Computed values

| Crystal | Symmetry | Theory | Energy given off on taking up solid Mg [eV per Mg atom] | Mass that the first step takes up as Mg [%] |
|---|---|---|---|---|
| Al5 Hf1 Ni2 | I4/mmm | DFT (r2SCAN) | 0.00 | 0.0 |